DFT results

Task: estimate the r2SCAN result for cubic Mn2RhZn intermetallic [No. 216].
Answer: volume of the unit cell 222.1 Å³, number of formula units Z 4 and volume per atom 13.88 Å³

Q: What does r2SCAN give for tetragonal BaCuZnH (barium copper zinc hydride) [No. 129]?
A: The cell volume V is 173.6 Å³, the number of atoms in the cell is 8 and the volume per atom is 21.70 Å³.

Q: What does PBE give for orthorhombic ordered Mo0.5W0.5O2 [No. 65]?
A: The volume of the conventional unit cell (12 atoms) is 134.3 Å³.

Task: estimate the r2SCAN result for hexagonal Mg2Ni12P7 (magnesium nickel phosphide) [No. 174].
Answer: unit cell volume (Z = 1) 246.8 Å³ and volume per atom 11.75 Å³

Q: What does PET-OMat-S (machine-learned potential) give for MnGa2Se4 [I-42m]?
A: The conventional cell volume is 357.6 Å³ and the number of atoms in the cell is 14.

Task: estimate the r2SCAN result for hexagonal FrLuTe2 (francium lutetium telluride) [No. 194].
Answer: conventional cell volume 313.5 Å³, number of atoms in the cell 8 and volume per atom 39.18 Å³

Task: estimate the PBEsol result for triclinic CuNi3V4O14 (copper nickel vanadium oxide) [No. 1] (remark: doubtful).
Answer: volume of the unit cell (22 atoms) 283.3 Å³ and volume per atom 12.88 Å³

Task: estimate the SevenNet-l3i5 (machine-learned potential) result for Zr2Si [I4/mcm].
Answer: cell volume V (Z = 4) 234.1 Å³ and volume per atom 19.51 Å³

Q: What does PBEsol give for monoclinic LiAgF4 (lithium silver fluoride) [No. 14]?
A: The unit cell volume (24 atoms) is 321.2 Å³ and the volume per atom is 13.38 Å³.

Q: What does MACE-MPA-0 (machine-learned potential) give for orthorhombic KScSn2O6 (potassium scandium tin oxide) [No. 38]?
A: The volume of the unit cell (Z = 2) is 277.0 Å³.

Q: What does r2SCAN give for orthorhombic Ba6HfZr3O14 (barium hafnium zirconium oxide) [No. 38]?
A: The volume of the unit cell is 767.9 Å³ and the number of formula units Z is 2.

Task: estimate the N12 result for SrPtGe2Si [I4mm].
Answer: unit cell volume (10 atoms) 190.7 Å³